LaAc4Ni2Pd2In (P2/m, monoclinic)
functional: r²SCAN
unit cell volume (10 atoms): 275.1 Å³
volume per atom: 27.51 Å³

Al4PAsSb2 (Cm, monoclinic)
functional: r²SCAN
unit cell volume: 406.5 Å³
number of formula units Z: 2
volume per atom: 25.41 Å³

InGa3PSb3 (Pmm2)
functional: GGA-PBEsol
unit cell volume: 221.1 Å³
number of formula units Z: 1

Mo2PtNi (Pmm2, orthorhombic)
functional: DFT-LDA
unit cell volume (Z = 1): 54.83 Å³

MgB2O4 (C2/c)
functional: HSEsol
unit cell volume (28 atoms): 214.8 Å³

LaYbZn2 (Fm-3m)
functional: r²SCAN
unit cell volume (Z = 4): 395.0 Å³

LiLa3HfTiO9 (Pc, monoclinic)
functional: r²SCAN
unit cell volume (Z = 4): 775.8 Å³
volume per atom: 12.93 Å³

Ag2CuAlS4 (I-4, tetragonal)
functional: r²SCAN
unit cell volume: 327.9 Å³
number of formula units Z: 2

SnSi2 (Cm, monoclinic)
functional: r²SCAN
unit cell volume: 590.1 Å³
number of formula units Z: 8

Li2HfO3 (Cmmm, orthorhombic)
functional: HSE
unit cell volume: 126.8 Å³
number of atoms in the cell: 12

D024 ZrPd3
functional: GGA-PBEsol
unit cell volume (Z = 4): 250.3 Å³

Tl3UNp2S6 (C2/m, monoclinic)
functional: r2SCAN+rVV10
unit cell volume (Z = 2): 650.2 Å³
volume per atom: 27.09 Å³